Computed values

Sr2Pd3Sn2 (space group C2/m) was studied in r2SCAN, where its permittivity at 633 nm (ε1) equals -2.8 and its permittivity at 633 nm (ε2) equals 13.
Cd2Si2P3Sb (space group C2) was studied in r²SCAN0, where its theoretical smallest direct gap equals 2.264 eV.